Simulation summary

When Sc3AlB4 (#47) is calculated with DFT (r2SCAN), the small-sphere absorption in water over the 400–700 nm range is 15 μm²/μm³ and the small-sphere absorption in water over the 700–1350 nm range is 8.1 μm²/μm³.
When p-type conduction in Cs2CO3 (#62) is calculated with HSE06 with spin–orbit coupling (remark: The holes are so heavy that they may hop rather than move in bands, which the calculation assumes), the Seebeck coefficient (1e+18 cm⁻³ doping, 300 K) is 774 μV/K, the Seebeck coefficient (1e+19 cm⁻³ doping, 300 K) is 576 μV/K, the Seebeck coefficient (1e+20 cm⁻³ doping, 300 K) is 378 μV/K and the Seebeck coefficient (1e+21 cm⁻³ doping, 300 K) is 180 μV/K.
We ran MACE-MPA-0 (machine-learned potential) on AgAlTe2 (P42/m) (remark: without LO-TO splitting) and found that its highest optical phonon frequency at Γ is 332 1/cm.
When LaPd2ZnAl (#119) is calculated with DFT (r2SCAN), the product of resistivity and electron mean free path along the least favourable axis is 22.0 ×10⁻¹⁶ Ω m².
We ran DFT (r2SCAN) on MnNiAl2 (102) (#123) and found that its specific surface energy is 1.66 J m-2.
We ran r²SCAN+rVV10 on C15H18O3S2 (Cc) and found that its volume is 9.4 A^3/atom.
When a neutral vacancy on the tin sublattice (V_Sn) in ScFe6Sn6 (#191) (2e site (0, 0, 0.33), under Sn-rich conditions) is calculated with DFT (r2SCAN) (remark: ends as Sc on Sn's site beside a vacancy of Sc), the E_f (unrelaxed) is 2.30 eV and the change in total magnetic moment is 1.2 μB.
We ran r²SCAN+U+rVV10 on Fe2SnBr8 (C2/m) and found that its me* is 11.00 m_0.
When SrNiAs (#194) is calculated with DFT (r2SCAN), the 4d-projected local density of states at the Fermi level per eV per strontium atom is 0.24, the 3d-projected local density of states at the Fermi level per eV per nickel atom is 1.19, the 4s-projected local density of states at the Fermi level per eV per arsenic atom is 0.017 and the 4p-projected local density of states at the Fermi level per eV per arsenic atom is 0.54.
We ran r²SCAN+rVV10 on Hg4Te3Se (Pmn21) and found that its density of states at the Fermi level with spin-orbit coupling is 0.00 per eV per atom.
When CoNi3 (Cmmm) is calculated with DFT (r2SCAN), the D_calc is 9.22 g/cm³, the energy above the convex hull of competing phases is 19 meV atom⁻¹, the atomisation energy per atom is 4.67 eV per atom and the electronic DOS g(EF) is 0.98 per eV per atom.
When Cs2GdScSe4 (#164) is calculated with r²SCAN+rVV10, the spacing between the uppermost valence band and the next one of like spin is 0.00 eV.